r2SCAN meta-GGA run on AlPd2Mg in P4/mmm finished: energy above the ground-state hull = 10 meV/atom, cohesive energy (E_coh) = 4.20 eV per atom, DOS at EF = 0.37 per eV per atom, Sommerfeld constant without mass enhancement = 3.44 mJ/(mol K²), mass per unit volume = 7.40 g/cc
PBEsol+DMFT run on (110)-oriented AlCo2Mo surface in Fm-3m, 8.2 Å thin film finished: linear specific heat coefficient γ = 23.520 mJ/(mol K²)
PBEsol+DMFT run on Hf2CoPt in P21/m finished: linear specific heat coefficient γ = 7.316 mJ/(mol K²)
r2SCAN meta-GGA run on Nb5S4 in I4/m finished: energy above the ground-state hull = 12 meV/atom, cohesive energy (E_coh) = 5.91 eV per atom, DOS at EF = 0.53 per eV per atom, Sommerfeld constant without mass enhancement = 11.34 mJ/(mol K²), mass per unit volume = 6.33 g/cc
r2SCAN meta-GGA run on MoHfSi in Pnma finished: Cv(50 K) = 14.1 J/(mol K), Cv(100 K) = 36.6 J/(mol K), Cv(200 K) = 58.8 J/(mol K), Cv(298 K) = 66.6 J/(mol K), Cv(600 K) = 72.6 J/(mol K), Cv(1000 K) = 74.1 J/(mol K)
r²SCAN, harmonic run on AgIn5Hf2B8O24 in R-3 finished: band-edge frequency ratio f_upper/f_lower of the first phononic bandgap calculated with r2SCAN (1 if no gap exists) = 1.06, phonon zero-point energy computed with the r2SCAN functional = 96.2 meV/atom, vibrational entropy S_vib at 298 K (r2SCAN) = 652 J/(mol K)
r²SCAN+rVV10 run on BaLaPt in P-3m1 finished: energy above the ground-state hull = 109 meV/atom, cohesive energy (E_coh) = 4.91 eV per atom, DOS at EF = 0.88 per eV per atom, Sommerfeld constant without mass enhancement = 6.21 mJ/(mol K²), mass per unit volume = 6.30 g/cc, formation energy per atom including spin-orbit coupling = -0.694 eV per atom
r2SCAN meta-GGA run on La3Cu4Zn4 in Immm finished: energy above the ground-state hull = 43 meV/atom, cohesive energy (E_coh) = 3.27 eV per atom, DOS at EF = 0.64 per eV per atom, Sommerfeld constant without mass enhancement = 16.7 mJ/(mol K²), mass per unit volume = 7.21 g/cc